First-principles data

PdSbO₄ (space group Cmmm) by DFT-r2SCAN → theoretical band gap 0.0 eV